Formula & Space group & Theory & Total magnetic moment per formula unit [Bohr magnetons] \\
\hline
Ti$_3$Co$_5$ & Cmmm & r2SCAN meta-GGA & 5.09 \\